Simulation summary

Calculations on alpha-zirconium(21-30) (P63/mmc) with DFT-r2SCAN yield a work function of 3.30 eV. As measured, Zr (P63/mmc) has a work function of 4.1 eV (thermionic emission).
Calculations on cubic Sc6SiGeC2 (Fm-3m) (-0.8% isotropic strain within the (001) plane) with SCAN yield a density of states within about 0.2 eV of the Fermi level of 0.444 states/eV per atom.